First-principles data

AsBiPb2Te2 (C2/c, No. 15)
functional: r2SCAN+rVV10
volume of the conventional unit cell (24 atoms): 751.2 Å³

AgCl6Cs2Mn (I4/mmm, No. 139)
functional: GGA-PBE
volume of the conventional unit cell (Z = 2): 591.0 Å³

AuNiY (P21/c, No. 14)
functional: MACE-MPA-0 (machine-learned potential)
volume of the conventional unit cell (Z = 4): 230.0 Å³
volume per atom: 19.17 Å³

orthorhombic aluminum tungstate
functional: r2SCAN+D3(BJ)-ATM
volume of the conventional unit cell: 1035 Å³
number of formula units Z: 4

Mg6S2SeTe3 (P31m, No. 157)
functional: r2SCAN-L
volume of the conventional unit cell (Z = 1): 336.5 Å³

O12Pb3Sr4Zr (P-1, No. 2)
functional: GGA-PBEsol
volume of the conventional unit cell (Z = 1): 287.6 Å³

FeNiPdPt (Pmmm, No. 47)
functional: GGA-PBE
volume of the conventional unit cell (4 atoms): 54.76 Å³

AlO6Sc2Ti (R32, No. 155)
functional: MACE-MPA-0 (machine-learned potential)
volume of the conventional unit cell (hexagonal axes): 350.6 Å³
number of formula units Z: 3
volume per atom: 11.69 Å³

BaCdO8SSe (P1, No. 1)
functional: MACE-MPA-0 (machine-learned potential)
volume of the conventional unit cell (12 atoms): 178.3 Å³

AlC2Nb2W (P63mc, No. 186)
functional: GGA-PBEsol
volume of the conventional unit cell (12 atoms): 153.8 Å³
volume per atom: 12.82 Å³

Bi3O12Sr5 (P-1, No. 2)
functional: r²SCAN
volume of the conventional unit cell (20 atoms): 309.0 Å³
volume per atom: 15.45 Å³

AlGaIn2O6 (R3, No. 146)
functional: GGA-PBEsol
volume of the conventional unit cell (hexagonal axes): 319.4 Å³
number of formula units Z: 3
volume per atom: 10.65 Å³